Simulation summary

crystal & space group & functional & remark & result \\
\hline
Nb₄Pt₅Pd & P4/mmm & DFT (PBEsol) & - & unit cell volume 156.4 Å³; number of atoms in the cell 10 \\
hexagonal InN & - & DFT (PBE) & - & unit cell volume (Z = 2) 63.87 Å³ \\
AgZrRuRh & F4̄3m & r²SCAN-L & - & unit cell volume 264.7 Å³; number of atoms in the cell 16 \\
ZnSnN₂ & P3m1 & TPSS & - & unit cell volume 55.78 Å³; number of formula units Z 1 \\
TlSe & I4/mcm & PET-OMAD-S (machine-learned potential) & - & unit cell volume 833.7 Å³; number of atoms in the cell 32 \\
Ga₃Al₂NSb₄ & R3m & r2SCAN meta-GGA & - & unit cell volume (hexagonal axes) 771.1 Å³; number of formula units Z 3 \\
AgCoZr₂F₁₁ & P1̄ & PBE+U & - & unit cell volume (Z = 1) 229.2 Å³; volume per atom 15.28 Å³ \\
W₂MoS₆ & Cm & HSE06+D3(BJ) & - & unit cell volume 300.2 Å³; number of atoms in the cell 18 \\
MgZn7Sn16O40 & Fmm2 & r²SCANh & - & unit cell volume 3308 Å³; number of formula units Z 4 \\
Mn₃Al & Fm3̄m & DFT (PBE) & not the ground state & unit cell volume (16 atoms) 186.3 Å³ \\
Ca₃Gd₉Al₁₃Si₇O₄₄N₄ & C2 & r2SCAN meta-GGA & - & unit cell volume (Z = 2) 1741 Å³ \\
CsAuCl₄ & C2/c & DFT (PBEsol) & - & unit cell volume 762.9 Å³; number of atoms in the cell 24 \\
RbGdZnS₃ & Cmcm & r²SCAN+rVV10 & - & unit cell volume (Z = 4) 614.6 Å³ \\
Cu3Au-type VIr₃ & - & DFT (PBEsol) & - & unit cell volume 54.62 Å³; number of atoms in the cell 4 \\
YSc2MgZn4 & R-3m & r2SCAN meta-GGA & - & unit cell volume (hexagonal axes) 462.2 Å³; number of formula units Z 3 \\
SnGe₂Sb & P3̄m1 & r²SCAN+rVV10 & - & unit cell volume 2057 Å³; number of atoms in the cell 80; volume per atom 25.71 Å³ \\
NbSb₃O₈ & P1̄ & r2SCAN meta-GGA & - & unit cell volume (12 atoms) 162.5 Å³; volume per atom 13.54 Å³ \\
Cm₂AuP₂O & C2/m & r2SCAN meta-GGA & - & unit cell volume (24 atoms) 469.2 Å³ \\
BaPtZn & P6₃/mmc & HSE06 hybrid DFT & - & unit cell volume (Z = 2) 158.4 Å³; volume per atom 26.40 Å³ \\
UPb₃ & Pm3̄m & r2SCAN meta-GGA & - & unit cell volume 114.8 Å³; number of formula units Z 1 \\
Li₃SbTe₄ & Pmm2 & DFT (PBE) & - & unit cell volume 264.3 Å³; number of formula units Z 1 \\
BiIO₆ & R3 & optB86b-vdW & - & unit cell volume (hexagonal axes, Z = 3) 364.3 Å³ \\
alpha-VIr & - & MS0 & - & unit cell volume 106.9 Å³; number of formula units Z 4; volume per atom 13.37 Å³ \\
Y2CuAl & P4/mmm & PET-OMAD-S (machine-learned potential) & - & unit cell volume (4 atoms) 86.00 Å³ \\